Calculated properties

crystal  symmetry  theory  result
Ba₂Ca₃Sb₃  P6₃/mcm  r²SCAN+rVV10  conventional cell volume 584.0 Å³; number of atoms in the cell 16
ordered GaP₀.₂As₀.₈  Imm2  PET-MAD-S 1.6 (machine-learned potential)  conventional cell volume (20 atoms) 445.6 Å³
Ca₂ScNbO₆  Fm3̄m  DFT-HSE06  conventional cell volume (40 atoms) 509.8 Å³; volume per atom 12.75 Å³
GdCmO₃  P3̄m1  DFT-r2SCAN  conventional cell volume 146.1 Å³; number of atoms in the cell 10
cubic SrTiO₃  Pm3̄m  DFT-PBE  conventional cell volume 61.00 Å³; number of formula units Z 1
Th₂In  I4/mcm  DFT-r2SCAN  conventional cell volume 369.7 Å³; number of atoms in the cell 12
LiLuO2  Pnnm  DFT-HSE06  conventional cell volume 92.08 Å³; number of atoms in the cell 8; volume per atom 11.51 Å³
HfSi₅N₈  I4̄  MACE-MPA-0 (machine-learned potential)  conventional cell volume 298.4 Å³; number of formula units Z 2
Hg2Zn3S2Se3  R3m  DFT-r2SCAN  conventional cell volume (hexagonal axes) 718.9 Å³; number of formula units Z 3
BaF2  P-62m  DFT-r2SCAN  conventional cell volume (Z = 3) 159.8 Å³
BeSn₂ZnTe₄  P1̄  PET-OMAD-S (machine-learned potential)  conventional cell volume (8 atoms) 202.1 Å³
Hg₂Mg₂STe₃  Pmmm  MACE-MPA-0 (machine-learned potential)  conventional cell volume 214.6 Å³; number of formula units Z 1
Mn3O2(TeO3)2  C2/m  r²SCAN+U+rVV10  conventional cell volume (26 atoms) 355.4 Å³
ScSbO₄  Cmmm  DFT-r2SCAN  conventional cell volume (Z = 2) 142.3 Å³; volume per atom 11.86 Å³
AgCO₃  Cmcm  DFT-r2SCAN  conventional cell volume 273.2 Å³; number of formula units Z 4
VNiB₂  Pnma  DFT-r2SCAN  conventional cell volume (16 atoms) 137.0 Å³
Li₂Tl₂SSe₃  C2  optB88-vdW  conventional cell volume 432.6 Å³; number of formula units Z 2; volume per atom 27.04 Å³
Sc₄Mg  I4/mmm  r²SCAN+rVV10  conventional cell volume (10 atoms) 244.6 Å³
Mn₁₂Ge₄N₃  P4/m  DFT-r2SCAN  conventional cell volume (19 atoms) 251.4 Å³
NbVSi  P3m1  DFT-PBE  conventional cell volume 48.27 Å³; number of atoms in the cell 3; volume per atom 16.09 Å³
Cu  Fm-3m  DFT-PBE  conventional cell volume 47.45 Å³; number of atoms in the cell 4
BiScO3  R-3  rVV10  conventional cell volume (hexagonal axes, 30 atoms) 430.3 Å³
Ca₅Mg₂Ga₂  Cmce  DFT-r2SCAN  conventional cell volume (36 atoms) 1118 Å³
CaSnTeO₆  P312  DFT-r2SCAN  conventional cell volume (Z = 1) 121.3 Å³; volume per atom 13.48 Å³
Pt5Cu7  Cm  DFT-PBEsol  conventional cell volume 312.1 Å³; number of formula units Z 2
RuPd3Si2Ge2  Pm  DFT-PBEsol  conventional cell volume 118.2 Å³; number of formula units Z 1
La3Pd4Ge4  Immm  DFT-r2SCAN  conventional cell volume (Z = 2) 470.6 Å³
B2 HfRh  -  r²SCANh  conventional cell volume (2 atoms) 34.38 Å³
Hg₃Se₂F₂  I2₁3  DFT-r2SCAN  conventional cell volume 603.1 Å³; number of atoms in the cell 28
C6H9N3S2  P21  rVV10  conventional cell volume (Z = 2) 461.9 Å³; volume per atom 11.55 Å³
Fe₃Cl₈  P2/m  r²SCAN+rVV10  conventional cell volume 247.6 Å³; number of atoms in the cell 11
TiAuAl  F-43m  DFT-PBEsol  conventional cell volume (Z = 4) 220.3 Å³; volume per atom 18.36 Å³